Calculated properties

DFT-PBEsol predicts that orthorhombic CsRbS2 (space group Imm2, no. 44) has a volume of the unit cell of 308.4 Å³ and a number of atoms in the cell of 8.
r2SCAN+rVV10 gives TiCu3P2 (space group P21/c) a cell volume V of 313.2 Å³, a number of formula units Z of 4 and a volume per atom of 13.05 Å³.
DFT-PBEsol predicts that hexagonal CaSb (space group P63/mmc, no. 194) (remark: doubtful: the k-mesh, or the interpolation on it, may be too coarse) has a unit cell volume of 126.4 Å³, a number of atoms in the cell of 4 and a volume per atom of 31.60 Å³.
DFT-r2SCAN predicts that tetragonal TaNb3Ni4 (space group I4mm, no. 107) has a cell volume V of 229.6 Å³, a number of formula units Z of 2 and a volume per atom of 14.35 Å³.
DFT-r2SCAN predicts that monoclinic Li18CaMg2Hf6Zr6N24 (space group C2/m, no. 12) has a unit cell volume (Z = 2) of 1188 Å³.
r2SCAN+rVV10 predicts that monoclinic CsTaAs2O8 (space group C2/m, no. 12) has a volume of the conventional unit cell (24 atoms) of 412.5 Å³.
r2SCAN+D3 predicts that hexagonal Zr5Ge3 (space group P63/mcm, no. 193) has a conventional cell volume (16 atoms) of 312.8 Å³ and a volume per atom of 19.55 Å³.
rev-vdW-DF2 gives monoclinic Ta2CdBr6 (space group C2/m, no. 12) a unit cell volume of 464.3 Å³ and a number of formula units Z of 2.